Calculated properties

compound  symmetry  theory  result
Na3Sc3TeSe8  R-3m, No. 166  r2SCAN+rVV10  unit-cell volume (hexagonal axes, 45 atoms) 1094 Å³
CoNiCl6  R-3m, No. 166  rev-vdW-DF2  unit-cell volume (hexagonal axes) 1518 Å³; number of formula units Z 9
L12 ZrIr3  Pm-3m, No. 221  DFT (PBEsol)  unit-cell volume (Z = 1) 60.80 Å³; volume per atom 15.20 Å³
K3BrI2  P4/mmm, No. 123  DFT-LDA  unit-cell volume 198.9 Å³; number of atoms in the cell 6
Sc3Se2S2  C2/m, No. 12  DFT (PBEsol)  unit-cell volume (Z = 2) 285.0 Å³; volume per atom 20.36 Å³
PtCu6In  P-6m2  DFT (PBEsol)  unit-cell volume 103.3 Å³; number of formula units Z 1
LiMgPdPb  F-43m, No. 216  DFT (PBEsol)  unit-cell volume (16 atoms) 283.6 Å³
Pt5InAs  P4/mmm, No. 123  SevenNet-l3i5 (machine-learned potential)  unit-cell volume 118.3 Å³; number of atoms in the cell 7
Cd3MgZn2O6  P31m  DFT-LDA  unit-cell volume 162.3 Å³; number of formula units Z 1
Cu2(NH3)4SO4  P-421c, No. 114  r2SCAN+U  unit-cell volume (Z = 2) 431.0 Å³; volume per atom 9.370 Å³
rutile osmium dioxide  -  DFT (PBE)  unit-cell volume (Z = 2) 64.97 Å³; volume per atom 10.83 Å³
InGa4N5  I-4, No. 82  HSE06 hybrid DFT  unit-cell volume 242.0 Å³; number of formula units Z 2
In3Al2P5  Cm, No. 8  r2SCAN meta-GGA  unit-cell volume (20 atoms) 470.3 Å³; volume per atom 23.52 Å³
B2 nickel monoaluminide  -  rVV10  unit-cell volume 24.40 Å³; number of atoms in the cell 2
SrCd2As2  P-3m1, No. 164  WC  unit-cell volume 125.2 Å³; number of formula units Z 1
CaZn2N2  P-3m1, No. 164  PBE0  unit-cell volume 61.55 Å³; number of formula units Z 1
Sn2Ge4SiC  Fmm2, No. 42  AM05  unit-cell volume (32 atoms) 704.5 Å³
SnCSi2O8  P3m1, No. 156  MACE-MPA-0+D3(BJ) (machine-learned potential)  unit-cell volume 211.3 Å³; number of atoms in the cell 12
CaPdInGe  R3m, No. 160  PET-MAD-S 1.6 (machine-learned potential)  unit-cell volume (hexagonal axes) 274.5 Å³; number of formula units Z 3
Ni5Si2B  I4/mcm, No. 140  r2SCAN meta-GGA  unit-cell volume (Z = 4) 321.6 Å³
weissbergite (thallium antimony sulfide)  P-1, No. 2  optB88-vdW  unit-cell volume 443.0 Å³; number of atoms in the cell 16; volume per atom 27.69 Å³
WIr2Al8  Immm, No. 71  DFT (PBEsol)  unit-cell volume 330.5 Å³; number of formula units Z 2
Fr2Ag2SeS  P21/m, No. 11  r2SCAN+rVV10  unit-cell volume 490.0 Å³; number of formula units Z 2; volume per atom 40.83 Å³
Fe2Pd3Ag3  P4mm, No. 99  DFT (PBE)  unit-cell volume (8 atoms) 125.5 Å³